Measurements on O2Zr (cubic fluorite, Fm-3m) find a thermal conductivity of 2.09 W/(m K).
Task: estimate the r2SCAN meta-GGA result for orthorhombic-I O2Zr (at 300 K).
Answer: lattice thermal conductivity 11 W/m·K, isotope-pure lattice thermal conductivity (LTC) 11 W/m·K, phonon thermal conductivity for a grain size of 100 nm 7.0 W/m·K, thermal diffusivity α (lattice only) 3.9 mm²/s, volumetric heat capacity at constant volume 2.77 MJ/(m³ K) and heat-capacity-weighted phonon–phonon linewidth in per cent of frequency 1.7

Task: estimate the r2SCAN meta-GGA result for CrH2 (space group I4/mmm, tetragonal).
Answer: calculated Eg 0.00 eV

Q: What does r2SCAN with HSE06 band edges give for the Sb_Ge defect in trigonal F6GeK2?
A: The (1+/0) CTL above the VBM is 5.61 eV, the (1+/0) CTL below the CBM is 3.13 eV, the (0/1-) CTL above the VBM is 6.05 eV and the (0/1-) CTL below the CBM is 2.69 eV.

Task: estimate the r2SCAN meta-GGA result for AgCuF4 (space group P2_1/c, monoclinic).
Answer: electron effective mass mn* (density of states) 6.3 m₀, CB effective density of states at 300 K 3.9e+20 per cm³, energy separation to the next conduction band of the same spin 0.00 eV, effective mass of holes 5.5 m₀, hole DOS effective mass 5.5 m₀ and valence-band effective DOS at 300 K 3.2e+20 per cm³

Task: estimate the r2SCAN meta-GGA result for a (001) slab of ordered SrRuGe0.5Si0.5 (space group P4mm, tetragonal) (Sr termination above Si).
Answer: workfunction 2.42 eV

Task: estimate the r2SCAN meta-GGA result for Cd3S2Se (space group C2/c).
Answer: heat of formation -0.71 eV atom⁻¹

Task: estimate the r2SCAN meta-GGA result for CoO6PbRu (space group P312, trigonal).
Answer: length of lattice vector a 5.038 Å, c 4.910 Å, ρ 7.128 g cm⁻³, average nearest-neighbor distance 1.923 Å, minimum first-shell distance around Co 1.858 Å and d_max from Co to its first coordination shell 1.858 Å

Q: What does r2SCAN+rVV10 give for As3La6Se2Te (space group C2/m, monoclinic)?
A: The K0 is 70 GPa.

Task: estimate the r2SCAN+rVV10 result for ordered Cs2Se0.5S0.5 (space group P4/mmm, tetragonal).
Answer: elastic tensor component C11 22.5 GPa, elastic tensor component C12 13.1 GPa, elastic tensor component C13 10.8 GPa, elastic tensor component C33 25.7 GPa, elastic tensor component C44 4.6 GPa and elastic tensor component C66 7.2 GPa

Q: What does r2SCAN meta-GGA give for SrAl2O4 (space group P6122)?
A: The effective mass of electrons is 0.45 m₀.

Q: What does r2SCAN+SOC give for holes in AsGaOSr (space group P6_3mc, hexagonal)?
A: The thermopower at 300 K for a doping level of 1e+18 cm⁻³ is 389 μV K⁻¹, the thermopower at 300 K for a doping level of 1e+19 cm⁻³ is 205 μV K⁻¹, the thermopower at 300 K for a doping level of 1e+20 cm⁻³ is 93 μV K⁻¹ and the thermopower at 300 K for a doping level of 1e+21 cm⁻³ is 41 μV K⁻¹.

Q: What does r2SCAN meta-GGA give for CrNi4 (space group I4/m)?
A: The length of lattice vector a is 5.521 Å, the c is 3.440 Å, the ρ is 9.085 g cm⁻³, the average nearest-neighbor distance is 2.438 Å and the average bond length from Cr to its 12 closest atoms is 2.451 Å.

Q: What does r2SCAN meta-GGA give for V4Mo3Tc (space group Pmmm)?
A: The average vacancy-set energy is 3.02 eV.

Q: What does r2SCAN shifted to the HSE06 gap give for BiCsO8S2 (space group R-3, rhombohedral)?
A: The threshold energy for direct absorption of 1 per micrometer is 6.03 eV, the calculated onset energy in excess of the band gap Eg is 0.05 eV, the threshold energy for direct absorption of 10 per micrometer is 6.10 eV, the direct absorption coefficient at 589 nm is 0.00 per μm and the ideal solar cell efficiency η (thickness L = 0.5 μm, direct absorption) is 0.0 %.

Q: What does PBEsol+DMFT give for Co2MnMo (space group P4/mmm, tetragonal)?
A: The highest long-lived on-site d-electron moment in the paramagnetic (PM) phase is 0.988 μB and the instantaneous d-shell moment (maximum over sites) is 2.194 μB.

Task: estimate the HSE06 hybrid DFT result for CrIn3S6 (space group R3, rhombohedral).
Answer: calculated direct band gap 2.36 eV

Task: estimate the r2SCAN+rVV10 result for BeF4InNa (space group P2_1/m, monoclinic).
Answer: energy above hull (E_hull) 45 meV per atom, cohesive energy 4.50 eV atom⁻¹ and ρ 3.71 g cm⁻³

Q: What does r2SCAN meta-GGA give for Y5Co2B6 (space group R-3m)?
A: The product of resistivity and electron mean free path along the least favourable axis is 91.4 ×10⁻¹⁶ Ω m².

Task: estimate the r2SCAN+rVV10 result for Zn(NH3)CO3 (space group Pna2_1, orthorhombic).
Answer: elastic tensor component C44 17.2 GPa, elastic tensor component C55 12.4 GPa and elastic tensor component C66 6.2 GPa

Task: estimate the r2SCAN meta-GGA result for zircon DyO4V.
Answer: constant-volume specific heat (Cv, 298 K) 0.400 J g⁻¹ K⁻¹

Task: estimate the HSE06 hybrid DFT result for HoBi2O4Br (space group P4/mmm) (remark: 4f levels left out).
Answer: calculated Eg 2.32 eV

Q: What does r2SCAN meta-GGA give for GeIn2O6Zn (space group R3, rhombohedral)?
A: The heat of formation is -1.77 eV atom⁻¹.

Task: estimate the r2SCAN meta-GGA result for OV2 (space group P2_1/c, monoclinic).
Answer: largest site-resolved magnetic moment 1.15 μB, saturation magnetisation μ_0M_s 0.00 T and magnitude of the spin polarisation P at the Fermi energy 0.00 %

Task: estimate the r2SCAN+rVV10 result for SeSn3Te4Y8 (space group R-3m, rhombohedral).
Answer: Im ε_inter at ħω = 0.5 eV 4.8, Im ε_inter at ħω = 0.75 eV 4.6, Im ε_inter at ħω = 1 eV 6.8, Im ε_inter at ħω = 1.25 eV 8.8, Im ε_inter at ħω = 1.5 eV 9.9 and Im ε_inter at ħω = 2 eV 9.5

Q: What does r2SCAN+U give for Cu2MgO8P2 (space group P-1, triclinic)?
A: The atomic volume is 10.8 Å³ per atom.

Task: estimate the r2SCAN meta-GGA result for Co2Ti3Zr2 (space group C2/m, monoclinic).
Answer: number of 4d electrons per zirconium atom in filled states 3.1, occupied Zr 4d band centre relative to EF -1.58 eV, number of 3d electrons per titanium atom in filled states 3.0, occupied Ti 3d band centre relative to EF -1.59 eV, number of 3d electrons per cobalt atom in filled states 7.9 and occupied Co 3d band centre relative to EF -2.02 eV

Task: estimate the r2SCAN+rVV10 shifted to the HSE06 gap result for Ba2Se4Si (space group Pnma, orthorhombic).
Answer: refractive index along the a axis at 589 nm 2.51, refractive index n along [010] at λ = 589 nm 2.53 and refractive index n in the crystallographic c direction at λ = 589 nm 2.45

Q: What does r2SCAN+U+rVV10 give for Br7FeSe (space group Pc, monoclinic)?
A: The electron effective mass at 21° from [101] is 1.6 m₀ and the conduction-band effective mass along b is 4.6 m₀.

Task: estimate the r2SCAN meta-GGA result for BiFNb2O6 (space group Imma, orthorhombic).
Answer: magnetization M 0.00 μB per atom

Task: estimate the r2SCAN meta-GGA result for Al3Hf2Rh (space group P6_3/mmc, hexagonal).
Answer: Fermi-level DOS including spin-orbit effects 0.66 per eV per atom and spin-orbit-corrected cohesive energy E_coh 5.42 eV atom⁻¹

Task: estimate the r2SCAN meta-GGA result for BiLa12Si5 (space group Immm, orthorhombic).
Answer: m(Bi) -0.06 μB

Q: What does r2SCAN+rVV10 give for BaMgTe2 (space group Pnma)?
A: The G is 16 GPa and the elastic modulus is 41 GPa.